Simulation summary

rhombohedral K2 O7 Si2 Sn1 (R-3); r²SCAN+rVV10; V/N 13.4 Å³ per atom
triclinic Fe3 O6 V1 (P1); r²SCAN+U; V/N 11.0 Å³ per atom